DFT results

trigonal Mn2O6Te in P312, No. 149
functional: r²SCAN
calculated density: 5.55 g/cm^3
energy above the lowest-energy combination of other phases: 57 meV/atom
cohesive energy per atom: 4.51 eV per atom
observed: Mn2O6Te (trirutile, P42/mnm): density = 5.72 g/cm³ (powder, X-ray density)

trigonal F9K2Ni3 in P-3m1, No. 164
functional: r²SCAN
calculated density: 3.90 g/cm^3
cohesive energy per atom: 4.12 eV per atom
D(EF): 1.052 per eV per atom